According to r2SCAN+rVV10, Ba4Zr3S10 (space group I4/mmm) has an average QTAIM charge of Ba of 1.55 e, an average QTAIM charge of Zr of 2.20 e and an average QTAIM charge of S of -1.28 e.
At the DFT-r2SCAN level, tetragonal SrNi$_{2}$Sb$_{2}$ (space group I4/mmm, No. 139) shows an average QTAIM charge of Sr of 1.40 e, an average QTAIM charge of Ni of -0.27 e and an average QTAIM charge of Sb of -0.43 e.
At the DFT-r2SCAN level, orthorhombic CaAl$_{4}$S$_{7}$ (space group Pmn2$_{1}$, No. 31) shows an average QTAIM charge of Ca of 1.63 e, an average QTAIM charge of Al of 2.35 e and an average QTAIM charge of S of -1.58 e.
At the r2SCAN+rVV10 level, triclinic C$_{30}$H$_{30}$CoF$_{6}$N$_{6}$O$_{2}$ (space group P$\bar{1}$, No. 2) shows an average QTAIM charge of N of -1.31 e, an average QTAIM charge of H of 0.06 e, an average QTAIM charge of Co of 1.38 e, an average QTAIM charge of C of 0.38 e, an average QTAIM charge of O of -1.24 e and an average QTAIM charge of F of -0.68 e.
At the DFT-r2SCAN level, Mg3PdPt2In3 (space group P-62m) shows an average QTAIM charge of Mg of 1.60 e, an average QTAIM charge of Pd of -1.29 e, an average QTAIM charge of Pt of -1.93 e and an average QTAIM charge of In of 0.11 e.
According to r2SCAN+rVV10, orthorhombic Ca$_{6}$AuBi$_{5}$ (space group Cmmm, No. 65) has an average QTAIM charge of Ca of 1.38 e, an average QTAIM charge of Au of -1.32 e and an average QTAIM charge of Bi of -1.39 e.
According to DFT-r2SCAN, Sr5In6 (space group P-6m2) has an average QTAIM charge of Sr of 1.26 e and an average QTAIM charge of In of -1.05 e.
According to r2SCAN+U, monoclinic CaCu$_{3}$(P$_{2}$O$_{7}$)$_{2}$ (space group P2$_{1}$/c, No. 14) has an average QTAIM charge of Ca of 1.71 e, an average QTAIM charge of Cu of 1.36 e, an average QTAIM charge of P of 3.88 e and an average QTAIM charge of O of -1.52 e.
At the DFT-r2SCAN level, K3(CO3)2 (space group Pnnm) shows an average QTAIM charge of K of 0.88 e, an average QTAIM charge of C of 2.38 e and an average QTAIM charge of O of -1.24 e.
At the DFT-r2SCAN level, monoclinic Pd$_{6}$PtIn (space group C2/m, No. 12) shows an average QTAIM charge of Pd of -0.11 e, an average QTAIM charge of Pt of -0.24 e and an average QTAIM charge of In of 0.87 e.
According to r2SCAN+rVV10, orthorhombic Sr$_{3}$YSe$_{4}$ (space group Cmmm, No. 65) has an average QTAIM charge of Sr of 1.44 e, an average QTAIM charge of Y of 1.84 e and an average QTAIM charge of Se of -1.54 e.
According to r2SCAN+U, monoclinic LaZnFeSnO$_{6}$ (space group Pc, No. 7) has an average QTAIM charge of La of 2.16 e, an average QTAIM charge of Zn of 1.31 e, an average QTAIM charge of Fe of 1.93 e, an average QTAIM charge of Sn of 2.53 e and an average QTAIM charge of O of -1.32 e.
At the DFT-r2SCAN level, Pt6GaSn (space group P4/mmm) shows an average QTAIM charge of Pt of -0.37 e, an average QTAIM charge of Ga of 1.00 e and an average QTAIM charge of Sn of 1.24 e.
According to DFT-r2SCAN, rhombohedral Rb$_{3}$Sr$_{3}$IrO$_{8}$ (space group R$\bar{3}$m, No. 166) has an average QTAIM charge of Rb of 0.83 e, an average QTAIM charge of Sr of 1.58 e, an average QTAIM charge of Ir of 2.33 e and an average QTAIM charge of O of -1.19 e.
According to DFT-r2SCAN, orthorhombic SrAu$_{5}$Si$_{2}$ (space group Immm, No. 71) has an average QTAIM charge of Sr of 1.49 e, an average QTAIM charge of Au of -0.62 e and an average QTAIM charge of Si of 0.81 e.
At the DFT-r2SCAN level, orthorhombic ScCrMn (space group Amm2, No. 38) shows an average QTAIM charge of Sc of 1.42 e, an average QTAIM charge of Cr of -0.65 e and an average QTAIM charge of Mn of -0.77 e.